Computed values

crystal  symmetry  method  result
CaCuAgSn2  I-4m2  DFT-r2SCAN  per-atom electron population of the occupied Cu(3d) states 9.8; centre of gravity of the occupied Cu 3d states with respect to the Fermi energy -2.89 eV; per-atom electron population of the occupied Ag(4d) states 9.8; centre of gravity of the occupied Ag 4d states with respect to the Fermi energy -5.34 eV; per-atom electron population of the occupied Sn(5s) states 1.6; centre of gravity of the occupied Sn 5s states with respect to the Fermi energy -7.60 eV
TiSeS  R3m  r2SCAN+rVV10  per-atom electron population of the occupied Ti(3d) states 2.6; centre of gravity of the occupied Ti 3d states with respect to the Fermi energy -3.27 eV; per-atom electron population of the occupied Se(4p) states 4.4; centre of gravity of the occupied Se 4p states with respect to the Fermi energy -2.84 eV; per-atom electron population of the occupied S(3p) states 4.6; centre of gravity of the occupied S 3p states with respect to the Fermi energy -3.44 eV
Sc6NiTe2  P-62m  DFT-r2SCAN  per-atom electron population of the occupied Sc(3d) states 2.0; centre of gravity of the occupied Sc 3d states with respect to the Fermi energy -1.43 eV; per-atom electron population of the occupied Ni(3d) states 8.8; centre of gravity of the occupied Ni 3d states with respect to the Fermi energy -2.29 eV; per-atom electron population of the occupied Te(5s) states 1.7; centre of gravity of the occupied Te 5s states with respect to the Fermi energy -12.78 eV
GaRhO3  Cmc21  r2SCAN+rVV10  per-atom electron population of the occupied Ga(4s) states 0.5; gallium 4s band centre (filled states only, valence band top at zero) -7.08 eV; per-atom electron population of the occupied Ga(4p) states 0.7; gallium 4p band centre (filled states only, valence band top at zero) -5.53 eV; per-atom electron population of the occupied Rh(4d) states 7.3; rhodium 4d band centre (filled states only, valence band top at zero) -2.31 eV
Sr2Rh3AgSn4  P-4m2  DFT-r2SCAN  per-atom electron population of the occupied Rh(4d) states 8.6; centre of gravity of the occupied Rh 4d states with respect to the Fermi energy -2.20 eV; per-atom electron population of the occupied Ag(4d) states 9.8; centre of gravity of the occupied Ag 4d states with respect to the Fermi energy -5.48 eV; per-atom electron population of the occupied Sn(5s) states 1.5; centre of gravity of the occupied Sn 5s states with respect to the Fermi energy -7.70 eV
Ge  P42/mnm  DFT-r2SCAN  per-atom electron population of the occupied Ge(4s) states 1.3; germanium 4s band centre (filled states only, valence band top at zero) -8.36 eV; per-atom electron population of the occupied Ge(4p) states 2.7; germanium 4p band centre (filled states only, valence band top at zero) -2.85 eV
CdAsO2F  P2_1/m  DFT-r2SCAN  per-atom electron population of the occupied O(2p) states 5.0; oxygen 2p band centre (filled states only, valence band top at zero) -3.61 eV; per-atom electron population of the occupied F(2p) states 5.8; fluorine 2p band centre (filled states only, valence band top at zero) -3.45 eV
TiCoGe  P-62m  DFT-r2SCAN  per-atom electron population of the occupied Ge(4p) states 3.3; centre of gravity of the occupied Ge 4p states with respect to the Fermi energy -3.68 eV
Mn(C4H4N2)2(SeCN)2  C2/m  r2SCAN+rVV10  per-atom electron population of the occupied Mn(3d) states 5.2; manganese 3d band centre (filled states only, valence band top at zero) -2.09 eV; per-atom electron population of the occupied C(2p) states 2.4; carbon 2p band centre (filled states only, valence band top at zero) -6.04 eV; per-atom electron population of the occupied N(2p) states 3.4; nitrogen 2p band centre (filled states only, valence band top at zero) -5.21 eV
LaMnGa4  Cmcm  DFT-r2SCAN  per-atom electron population of the occupied Ga(4s) states 1.2; centre of gravity of the occupied Ga 4s states with respect to the Fermi energy -6.09 eV; per-atom electron population of the occupied Ga(4p) states 2.0; centre of gravity of the occupied Ga 4p states with respect to the Fermi energy -3.06 eV
Ti6Al2Ge  P-62m  DFT-r2SCAN  per-atom electron population of the occupied Ge(4p) states 3.3; centre of gravity of the occupied Ge 4p states with respect to the Fermi energy -3.07 eV
Ba2ZnZrTe5  Cmc2_1  r2SCAN+rVV10  per-atom electron population of the occupied Ba(5p) states 6.0; barium 5p band centre (filled states only, valence band top at zero) -13.11 eV; per-atom electron population of the occupied Zn(3d) states 10; zinc 3d band centre (filled states only, valence band top at zero) -6.85 eV; per-atom electron population of the occupied Zr(4d) states 2.7; per-atom electron population of the occupied Te(5s) states 1.8